First-principles data

## InGa3Al4As8 [C2]
TM results
remark: doubtful: it includes the strain energy of another functional's geometry
formation energy: -0.32 eV per atom

## lithium tellurite [C2/c]
r²SCAN+D4 results
magnetic moment: 0.00 μB per atom

## InGaAlSb<sub>3</sub> [Imm2]
r²SCAN + spin-orbit coupling results
remark: The undoped crystal's own electrons and holes change the coefficient by 10 μV/K or more up to 10¹⁸ per cm³ at 600 K and up to 10¹⁹ at 900 K, and the second set's often at heavier doping and lower temperature too. Those values, of which some even have their sign reversed, hang on the gap, and on giving electrons and holes the same relaxation time. r2SCAN usually makes a gap too narrow. HSE06 gives these bands a gap of 0.72 eV
undoped Seebeck coefficient (a, 300 K): -557 μV/K
undoped Seebeck coefficient (a, 600 K): -333 μV/K
undoped Seebeck coefficient (a, 900 K): -266 μV/K
undoped Seebeck coefficient (b, 300 K): -491 μV/K
undoped Seebeck coefficient (b, 600 K): -260 μV/K
undoped Seebeck coefficient (b, 900 K): -191 μV/K

## SrCoGa5 [P4/mmm]
r2SCAN results
interband ε2 (3 eV): 15
interband ε2 (5 eV): 5.2

## Li<sub>3</sub>Pt<sub>2</sub>As [I4<sub>1</sub>/amd]
r2SCAN results
electrons per atom (filled shells, Pt 5d): 9.1
band centre from the Fermi level (filled shells, Pt 5d): -3.25 eV
electrons per atom (filled shells, As 4s): 1.7
band centre from the Fermi level (filled shells, As 4s): -11.61 eV
electrons per atom (filled shells, As 4p): 4.0
band centre from the Fermi level (filled shells, As 4p): -3.98 eV

## TlRuO<sub>4</sub> [P2<sub>1</sub>/c]
r2SCAN results
formation energy: -0.94 eV per atom

## GaGeSb [P-3m1]
HSE06 results
bulk modulus: 56 GPa

## Ag<sub>4</sub>Bi<sub>3</sub>GeTe<sub>8</sub> [R-3m]
r²SCAN+rVV10 results
band centre from the Fermi level (filled shells, Ge 4s): -7.44 eV
electrons per atom (filled shells, Ge 4p): 2.2
electrons per atom (filled shells, Te 5s): 1.9
band centre from the Fermi level (filled shells, Te 5s): -11.14 eV
electrons per atom (filled shells, Te 5p): 4.4
band centre from the Fermi level (filled shells, Te 5p): -2.73 eV

## cubic silicon (111) with an orthorhombic barium zinc oxysulfide (010) overlayer, coincidence cell 2
r²SCAN+rVV10 results
shortest distance across: 2.24 Å

## MgV<sub>4</sub>S<sub>8</sub> [P-1]
r2SCAN results
Curie temperature: 377 K
mean field temperature: 926 K
Curie Weiss temperature: 926 K
magnon bandwidth: 566 meV
spin wave stiffness: 247 meV Å²
exchange stiffness: 2.5 pJ/m

## PH<sub>2</sub>F<sub>3</sub> [Cmcm], at 1 GPa
RS-DDH results
theoretical smallest direct gap: 11.57 eV

## TiCrC2 [R3m], on the lattice of TiMoC2
HSE06 results
lowest optical phonon at the zone centre (negative if imaginary): 211.9 cm⁻¹

## Bi_Si at the MoSi<sub>2</sub>(001)/Si(110) interface, 1.59×10¹⁴ per cm²
HSE06 results
remark: an idealized interface; the same calculation in r2SCAN failed its lab check
electron barrier: 0.44 eV
hole barrier: 0.71 eV

## Ag<sub>2</sub>InGaO<sub>4</sub> [P-3m1], In antisite on the Ag site
r²SCAN with HSE06 band edges results
remark: further charges may be stable
zero phonon line (hole capture at charge +1): 0.90 eV
relaxation energy (hole capture at charge +1): 0.37 eV
mean phonon energy (hole capture at charge +1): 56 meV
lower bound on the Huang Rhys factor (hole capture at charge +1): 6.7
classical barrier to nonradiative capture (hole capture at charge +1): 0.19 eV
emission peak if radiative (hole capture at charge +1): 0.53 eV

## HfCrB<sub>4</sub> [Pbam]
r2SCAN results
sizes of spin moments (with spin-orbit coupling, Cr): 1.16 μB
net spin moment (with spin-orbit coupling): 1.23 μB per formula unit

## elpasolite Rb<sub>2</sub>KGaF<sub>6</sub>
HSE06+BSE results
binding energy of the lowest direct exciton: 1.897 eV
energy of the lowest bright exciton: 6.931 eV
refractive index at 589 nm with excitons: 1.491

## Tl3SbBr6 [Fm-3m]
PBEsol results
formation energy: -0.75 eV per atom

## Be<sub>5</sub>Sc [P6/mmm]
PBEsol results
density of states within about 0.2 eV of the Fermi level: 0.283 states/eV per atom
shear modulus (Hill average): 105.8 GPa
Young's modulus (Hill average): 241.0 GPa
elastic constant C11: 224.5 GPa
elastic constant C12: 66.33 GPa
elastic constant C13: 36.09 GPa

## ordered In<sub>2</sub>S<sub>0.5</sub>Se<sub>0.5</sub> [C2/m]
HSE06 results
theoretical band gap: 0.00 eV

## 2H-SnS2 [P-3m1], Sn on S's site, in the growth that favours it most
r²SCAN+rVV10 with HSE06 band edges results
remark: further charges may be stable
formation energy with Fermi level at valence band top (charge +4): -4.14 eV
formation energy with Fermi level at valence band top (charge +3): -2.64 eV
formation energy with Fermi level at valence band top (charge +2): -1.21 eV
formation energy with Fermi level at valence band top (charge +1): 0.64 eV
formation energy with Fermi level at valence band top (charge 0): 2.31 eV
formation energy with Fermi level at valence band top (charge -1): 4.58 eV

## Ag<sub>2</sub>VO<sub>2</sub>(AsO<sub>4</sub>) [P-1], Gd dopant on an Ag site, site 2i at 0.11 0.39 0.21
r²SCAN with HSE06 band edges results
remark: further charges may be stable
unpaired electrons outside 4f shells (charge +2): 0.00
unpaired electrons outside 4f shells (charge +1): 1

## Ba<sub>2</sub>SrO<sub>3</sub> [Immm], Cr dopant on a Sr site
r²SCAN with HSE06 band edges results
zero phonon line (electron capture at charge +3): 2.23 eV
relaxation energy (electron capture at charge +3): 1.12 eV
mean phonon energy (electron capture at charge +3): 84 meV
lower bound on the Huang Rhys factor (electron capture at charge +3): 13.4
classical barrier to nonradiative capture (electron capture at charge +3): 0.27 eV
emission peak if radiative (electron capture at charge +3): 1.10 eV

## cubic silicon (110)/tetragonal copper indium sulfide (110)
r²SCAN+rVV10 with dielectric-dependent hybrid r²SCAN band edges results
valence offset (film less substrate): 0.35 eV
expt.: the interface of Si with CuInS2: valence band offset = 0.08 eV (in size, core-level XPS)

## BaSr<sub>2</sub>Y [P4/mmm]
r2SCAN results
lowest optical phonon at the zone centre (negative if imaginary): 47.85 cm⁻¹

## Pd3Ag5 [Cmmm]
r2SCAN results
elastic constant (C44): 44.8 GPa
elastic constant (C55): 64.3 GPa
elastic constant (C66): 67.9 GPa

## Cu<sub>2</sub>MgSiSe<sub>2</sub>S<sub>2</sub> [C2]
r2SCAN results
largest shear thickness coupling k2: 1.3 %
largest clamped film e31f: 0.23 C/m²
largest harvesting figure: 0.7 GPa

## Al2TaNbO8 [Cm]
MS1 results
theoretical widest gap near the Fermi level: 4.142 eV
theoretical gap between filled and empty levels: 4.142 eV

## LaBi<sub>4</sub>Ni<sub>2</sub>O<sub>4</sub> [I4/mmm]
r²SCAN+rVV10 results
density: 9.18 g/cm³
energy above competing phases: 132 meV/atom
cohesive energy: 4.51 eV/atom
states at Fermi level: 0.40 per eV per atom

## Al<sub>2</sub>CrS<sub>4</sub> [Imma]
r2SCAN results
elastic constant (C44): 56.0 GPa
elastic constant (C55): 51.6 GPa
elastic constant (C66): 28.0 GPa

## FePd<sub>4</sub>Ag [Pmmm]
r2SCAN results
formation energy: -0.09 eV per atom

## ordered Ba<sub>0.5</sub>Sr<sub>0.5</sub>S [R3m]
r²SCAN+rVV10 results
quadrupole coupling size (Sr): 4.65 MHz
highest NQR line (Sr): 0.774 MHz

## Pu3SeI7 [P3m1]
r²SCAN+rVV10 results
nearest neighbours (Pu–Se): 2.83 Å
nearest neighbours (Pu–I): 3.09 Å